First-principles data

According to r²SCAN, Bi6Ti3RuO18 [P1] has an energy above the convex hull of 6 meV atom⁻¹, an atomisation energy per atom of 4.97 eV/atom, a Fermi-level density of states of 0.16 per eV per atom, a bare electronic specific heat coefficient γ of 10.6 mJ/(mol K²), a ρ of 8.17 g/cm³ and a heat of formation with spin-orbit effects included of -1.820 eV/atom.
According to r²SCAN, monoclinic Ru9MgLa2Sr18O40 [C2/m] has an energy above the convex hull of 16 meV atom⁻¹, an atomisation energy per atom of 5.49 eV/atom, a Fermi-level density of states of 0.20 per eV per atom, a bare electronic specific heat coefficient γ of 32.2 mJ/(mol K²) and a ρ of 5.94 g/cm³.
According to r²SCAN, monoclinic Pd8SbAs2 [C2/m] has an energy above the convex hull of 27 meV atom⁻¹, an atomisation energy per atom of 4.11 eV/atom, a Fermi-level density of states of 0.36 per eV per atom, a bare electronic specific heat coefficient γ of 9.5 mJ/(mol K²), a ρ of 10.48 g/cm³ and a heat of formation with spin-orbit effects included of -0.370 eV/atom.
At the r²SCAN level, triclinic Nb3S5 [P1] shows an energy above the convex hull of 0.0 meV atom⁻¹, an atomisation energy per atom of 5.57 eV/atom, a Fermi-level density of states of 0.06 per eV per atom, a bare electronic specific heat coefficient γ of 1.04 mJ/(mol K²) and a ρ of 4.95 g/cm³.
At the r²SCAN+rVV10 level, trigonal Zn2Cu2Ba3As4 [P-3m1] shows an isochoric heat capacity CV at T = 50 K of 116 J/(mol K), an isochoric heat capacity CV at T = 100 K of 209 J/(mol K), an isochoric heat capacity CV at T = 200 K of 255 J/(mol K), an isochoric heat capacity CV at T = 298 K of 265 J/(mol K), an isochoric heat capacity CV at T = 600 K of 272 J/(mol K) and an isochoric heat capacity CV at T = 1000 K of 274 J/(mol K).
At the r²SCAN level, tetragonal PdIrNi4 [P4/mmm] shows an energy above the convex hull of 69 meV atom⁻¹, an atomisation energy per atom of 4.92 eV/atom, a Fermi-level density of states of 1.39 per eV per atom, a bare electronic specific heat coefficient γ of 19.68 mJ/(mol K²), a ρ of 12.24 g/cm³ and a heat of formation with spin-orbit effects included of 0.052 eV/atom.
At the r²SCAN level, monoclinic Sn2La4P [C2/m] shows an energy above the convex hull of 74 meV atom⁻¹, an atomisation energy per atom of 4.74 eV/atom, a Fermi-level density of states of 0.67 per eV per atom, a bare electronic specific heat coefficient γ of 11.06 mJ/(mol K²), a ρ of 6.13 g/cm³ and a heat of formation with spin-orbit effects included of -1.083 eV/atom.
According to r²SCAN, tetragonal GaAuCu2Se4 [I-42m] has an energy above the convex hull of 76 meV atom⁻¹, an atomisation energy per atom of 3.32 eV/atom, a Fermi-level density of states of 0.71 per eV per atom, a bare electronic specific heat coefficient γ of 13.44 mJ/(mol K²), a ρ of 6.63 g/cm³ and a heat of formation with spin-orbit effects included of -0.303 eV/atom.